First-principles data

[DFT (r2SCAN)] L21 Co₂NbGa (111) surface: vacuum work function = 4.8 eV
[DFT (r2SCAN)] Ni₅Cu (112̄0) surface (space group P6̄m2), 3.7 Å film: vacuum work function = 4.3 eV
[DFT (r2SCAN)] Sr2CaAg2Al7 (space group R-3m), (10-11) surface, ending in half a plane of Ca over Al: vacuum work function = 2.7 eV
[DFT (r2SCAN)] Sr₂As (100) surface (space group I4/mmm), 7.1 Å film: vacuum work function = 2.6 eV
[DFT (r2SCAN)] YZrWOs₃ (101̄0) surface (space group P6₃mc): vacuum work function = 3.5 eV
[r2SCAN+SOC] SrZn2In (space group R3m), (11-20) surface, 4.4 Å film: vacuum work function = 3.7 eV
[DFT (r2SCAN)] TmCo₃B₂ (112̄0) surface (space group P6/mmm), top layer 2 Co, then TmCoB₂: vacuum work function = 4.2 eV
[DFT (r2SCAN)] YZr3Ir2 (space group Pmc21), (001) surface, ending in Zr over Ir, Ir, Zr and Zr: vacuum work function = 3.4 eV
[DFT (r2SCAN)] Ti₃InB (110) surface (space group Pm3̄m): vacuum work function = 3.0 eV
[DFT (r2SCAN)] Sc₂Ti₃Sn₃ (101̄2) surface (space group P6₃/mcm): vacuum work function = 4.0 eV
[DFT (PBEsol)] TaPd₂ (001) surface (space group I4/mmm), 4.2 Å film: vacuum work function = 5.1 eV
[DFT (r2SCAN)] Zr5CuBi3 (space group P63/mcm), (0001) surface, ending in ZrCu (out of Zr2Cu) over Zr3Bi3: vacuum work function = 3.4 eV
[DFT (r2SCAN)] CuAl (001) surface (space group P2₁/m), top layer a half layer of Al, then Cu: vacuum work function = 4.4 eV
[DFT (r2SCAN)] SrMnSi₂ (130) surface (space group Cmcm): vacuum work function = 3.2 eV
[DFT (r2SCAN)] Ta₃S₅ (212̄) surface (space group P1), top layer 5 S, then 5 Ta: vacuum work function = 6.0 eV
[EV93] Ti₃IrO (110) surface (space group Cmcm), 11.4 Å film (remark: doubtful: the cells may differ in a second way, such as a distortion that only some of them made, so their differences needn't come from the stated change): vacuum work function = 3.1 eV
[r2SCAN+rVV10] LaPdSb₂ (001) surface (space group P4/nmm), top layer a half layer of Sb, then La: vacuum work function = 4.8 eV
[DFT (PBEsol)] Nb₂Pd (100) surface (space group I4/mcm), 12.6 Å film: vacuum work function = 4.2 eV
[DFT (r2SCAN)] SrRhGa4 (space group Pmma), (101) surface: vacuum work function = 3.3 eV
[DFT (r2SCAN)] W2C (space group P-31m), (0001) surface, ending in C over 3 W: vacuum work function = 5.8 eV [expt.: W2C (phase not stated): work function = 4.58 eV (thermionic emission)]
[DFT (r2SCAN)] TaGe (space group P213), (110) surface: vacuum work function = 4.7 eV
[MS1] Fe₃Si₄ (010) surface (space group C2/m), 9.0 Å film: vacuum work function = 4.6 eV
[r2SCAN+rVV10] Ti2V2C3 (space group R-3m), (01-12) surface: vacuum work function = 3.9 eV
[r2SCAN+rVV10] Gd₃InO (221) surface (space group Pm3̄m): vacuum work function = 3.3 eV